| Formula | Space group | Theory | Result |
|---|---|---|---|
| SrPt2InSb | P21/m | PET-OMat-S (machine-learned potential) | unit-cell volume 237.7 Å³; number of atoms in the cell 10 |
| Ta3VC2Si2 | Pm, no. 6 | SOGGA | unit-cell volume 103.6 Å³; number of atoms in the cell 8; volume per atom 12.95 Å³ |
| Sr2Cr3As2O2 | I-4m2, no. 119 | HSE06 | unit-cell volume (18 atoms) 311.1 Å³; volume per atom 17.28 Å³ |
| Tl2Pb3Br8 | C2/m, no. 12 | r2SCAN+rVV10 | unit-cell volume (Z = 2) 1006 Å³; volume per atom 38.68 Å³ |
| strontium chromate(VI) | I41/amd, no. 141 | PET-MAD-S 1.6 (machine-learned potential) | unit-cell volume 369.3 Å³; number of formula units Z 4; volume per atom 15.39 Å³ |
| C10H18BaN2O18 | C2/m, no. 12 | r2SCAN+rVV10 | unit-cell volume (Z = 2) 876.1 Å³ |
| Zr2GaN | R-3m, no. 166 | HSE06 | unit-cell volume (hexagonal axes) 191.4 Å³; number of formula units Z 3 |
| C5H12O4 | I-4, no. 82 | rVV10 | unit-cell volume (Z = 2) 307.7 Å³ |
| MgCd2O3 | Cmcm, no. 63 | HSE06 | unit-cell volume 333.8 Å³; number of formula units Z 4 |
| LuGaAl2O6 | R3, no. 146 | revPBE+D3(BJ) | unit-cell volume (hexagonal axes, 30 atoms) 300.3 Å³ |
| Ta3VO10 | Pm, no. 6 | MACE-MPA-0 (machine-learned potential) | unit-cell volume 193.4 Å³; number of formula units Z 1; volume per atom 13.82 Å³ |
| La4H3FCl8 | Imm2, no. 44 | rVV10 | unit-cell volume (32 atoms) 739.7 Å³ |
| GeSi3C3Sn | P3m1, no. 156 | r2SCAN | unit-cell volume (Z = 2) 225.2 Å³ |
| Ti8Co7Ir | I4/mmm | PET-OMat-S (machine-learned potential) | unit-cell volume (Z = 2) 434.2 Å³ |
| HfCo2Si2 | I4/mmm, no. 139 | r2SCAN | unit-cell volume 130.7 Å³; number of formula units Z 2 |
| KTlPb2Br6 | R3, no. 146 | MACE-MPA-0 (machine-learned potential) | unit-cell volume (hexagonal axes) 1207 Å³; number of formula units Z 3 |
| Li2CdSiSe4 | I-42m, no. 121 | r2SCAN+rVV10 | unit-cell volume 376.0 Å³; number of formula units Z 2 |
| Sc3Co2Zn | P4/mmm, no. 123 | HSE06 | unit-cell volume (Z = 1) 103.8 Å³ |
| NaSc2LiO4 | C2/m, no. 12 | SevenNet-0 (machine-learned potential) | unit-cell volume (16 atoms) 181.5 Å³ |
| Zr2ZnIn | Pmmm, no. 47 | WC | unit-cell volume (Z = 1) 78.82 Å³; volume per atom 19.70 Å³ |
| Sr2ZnH6 | I4/mmm, no. 139 | PBEsol | unit-cell volume (18 atoms) 202.8 Å³ |
| YbMgC3 | C2/m, no. 12 | r2SCAN | unit-cell volume 270.6 Å³; number of formula units Z 4 |
| cadmium orthosilicate | C2/m, no. 12 | r2SCAN+rVV10 | unit-cell volume 148.6 Å³; number of atoms in the cell 14; volume per atom 10.62 Å³ |
| BePbAs2 | R3m, no. 160 | PET-MAD-S 1.6 (machine-learned potential) | unit-cell volume (hexagonal axes) 285.1 Å³; number of atoms in the cell 12; volume per atom 23.76 Å³ |
| Ca2PbZrO6 | Fm-3m | LAK | unit-cell volume 585.7 Å³; number of formula units Z 4 |
| GaMoO4F | P4/nmm, no. 129 | SOGGA | unit-cell volume (Z = 2) 182.9 Å³ |
| hcp La | P63/mmc | PBE | unit-cell volume (2 atoms) 75.89 Å³ |
| NaSr2CsCl6 | R3, no. 146 | PBEsol | unit-cell volume (hexagonal axes, 30 atoms) 965.0 Å³; volume per atom 32.17 Å³ |
| NaB13C2 | Imma, no. 74 | rev-vdW-DF2 | unit-cell volume 499.8 Å³; number of formula units Z 4 |
| Zn2InGaSb2Te2 | P1 | r2SCAN+rVV10 | unit-cell volume 239.6 Å³; number of formula units Z 1; volume per atom 29.95 Å³ |
| HfMoGa | Imma, no. 74 | r2SCAN+SOC | unit-cell volume (12 atoms) 206.7 Å³; volume per atom 17.22 Å³ |
| kesterite BeCu2SnS4 | - | r2SCAN | unit-cell volume 293.9 Å³; number of formula units Z 2 |